DFT results

P replacing Ge or Si at the interface between Ge and the Si(111) substrate, impurity sheet density 1.95×10¹⁴ cm⁻² | r2SCAN | energy change on moving the impurity from the main interface site to a substitutional site in the silicon interior -0.02 eV | energy at the substitutional site in the sixth Si atomic layer relative to the main interface site -0.02 eV | energy change on moving the impurity from the main interface site to a substitutional site in the third atomic layer of Si 0.00 eV | energy for Si-site substitution in the second atomic layer of Si with respect to the main interfacial site 0.04 eV | energy with respect to the main interfacial site when replacing Si in the first atomic layer of silicon 0.14 eV | energy with respect to the main interfacial site when replacing Ge in the first atomic layer of germanium 0.16 eV
CaLaNiPd in Amm2, no. 38 | r2SCAN | ω$_p$ 3.79 eV | root-mean-square Fermi velocity 4.79 ×10⁵ m/s | bulk resistivity × electron mean free path 17.2 ×10⁻¹⁶ Ω m² | smallest principal plasma frequency 3.40 eV | largest principal plasma frequency 4.09 eV | ρ$_{0λ}$ along the best axis 15.5 ×10⁻¹⁶ Ω m²
Na$_2$SrSnS$_4$ in I-42m, no. 121 | TASK | CBM effective mass 0.95 m0
ordered Ta$_{3.5}$Nb$_{0.5}$Pt in Amm2, no. 38 | r2SCAN | average bond length from Ta to its 14 closest atoms 3.036 Å
tremolite Ca$_2$Mg$_5$Si$_8$O$_{22}$(OH)$_2$ | revPBE+D3 | ΔE$_f$ -2.73 eV per atom; vs experimental value: formation enthalpy -12320 kJ/mol (tremolite, 298.15 K)
Li$_7$TaO$_6$ in R3, no. 146, O$_{i}$, at the defect's most favorable μ limit | r2SCAN with HSE06 band edges | ΔE$_f$(q = 0) with the Fermi energy at the VBM 2.08 eV | ΔE$_f$(q = -1) with the Fermi energy at the VBM 5.24 eV | ΔE$_f$(q = -2) with the Fermi energy at the VBM 8.59 eV
Y$_4$ZnAl in P4/mmm, no. 123 | r2SCAN | Y 4d projected DOS at the Fermi level (states/eV per Y atom) 0.66 | Zn 3d projected DOS at the Fermi level (states/eV per Zn atom) 0.008 | Al 3p projected DOS at the Fermi level (states/eV per Al atom) 0.22
LaBiAl$_2$O$_6$ in Imm2, no. 44 | r2SCAN | powder SHG coefficient 5.01 pm/V | maximum second-order NLO coefficient d for co-polarized fundamental and SH waves 8.75 pm/V | Miller's ratio 0.081 pm/V
Sr4Ga2O7 in P21/c | r2SCAN | bulk modulus B 72.8 GPa
Ca$_3$Cu$_2$Zn$_2$P$_4$ (0001) in P-3m1, no. 164, outermost layer Zn, subsurface P, from the bulk band edges | HSE06 | surface IP 3.83 eV
Ba$_2$AlGeP in P2$_1$/m, no. 11, T/K = 600 | r2SCAN+rVV10 | phonon thermal conductivity (κ$_{ph}$) 1.1 W m⁻¹ K⁻¹ | monoisotopic lattice thermal conductivity 1.1 W m⁻¹ K⁻¹ | κ$_{ph}$ with boundary scattering for 100 nm grains 0.88 W m⁻¹ K⁻¹ | phonon thermal diffusivity D$_{ph}$ 0.86 mm²/s | constant-volume volumetric heat capacity ρc_v 1.26 MJ/(m³ K) | anharmonic phonon linewidth as a percentage of phonon frequency (weighted by heat capacity) 3.7
C11H11ClN5O7Re in P-1 | r2SCAN+rVV10 | theoretical electronic band gap 3.85 eV